DFT results

- Pt2MnAsF3 (space group P-1, triclinic): r2SCAN+rVV10 unit cell volume 646.4 Å³, number of formula units Z 6
- In$_2$Ga$_2$Sr (space group #44): PET-MAD-S 1.6 (machine-learned potential) conventional cell volume 250.1 Å³, number of formula units Z 2
- trigonal Se: optB88-vdW (remark: doubtful: it relaxed to a cell whose proportions differ from the given one's by over 8%) unit cell volume (3 atoms) 78.66 Å³
- Pt$_7$Ni$_2$ (space group #162): r2SCAN conventional cell volume (9 atoms) 131.0 Å³
- RhScGe (space group #189): r2SCAN cell volume V 147.6 Å³, number of formula units Z 3, volume per atom 16.40 Å³
- VCd$_2$Cl$_6$ (space group #148): r2SCAN+U+rVV10 unit-cell volume (hexagonal axes, Z = 3) 639.9 Å³
- Hf$_4$SiC$_2$As (space group #187): r2SCAN volume of the conventional unit cell 125.2 Å³, number of atoms in the cell 8
- HgMnS2 (space group Cm): MACE-MPA-0 (machine-learned potential) unit cell volume (Z = 2) 197.7 Å³
- MnRb$_2$I$_5$Br (space group #107): PET-OMat-S (machine-learned potential) unit-cell volume 735.9 Å³, number of atoms in the cell 18, volume per atom 40.88 Å³
- Al$_3$RhIr$_2$Mg$_3$ (space group #189): HSE06 conventional cell volume 138.4 Å³, number of atoms in the cell 9, volume per atom 15.38 Å³
- DyHO$_2$ (space group #11): MACE-MPA-0 (machine-learned potential) unit cell volume 90.58 Å³, number of formula units Z 2, volume per atom 11.32 Å³
- Ti$_2$Au$_3$LiO$_6$ (space group #12): r2SCAN conventional cell volume (Z = 2) 292.6 Å³
- CdCuS$_2$ (space group #12): PET-OMAD-S (machine-learned potential) unit cell volume 148.7 Å³, number of atoms in the cell 8, volume per atom 18.59 Å³
- TaGe$_9$ (space group #63): r2SCAN cell volume V 836.0 Å³, number of atoms in the cell 40
- SrCaF4 (space group P4/mmm): r2SCAN cell volume (6 atoms) 88.74 Å³
- GaPdZrMg (space group #216): PET-OMat-S (machine-learned potential) volume of the conventional unit cell (Z = 4) 287.1 Å³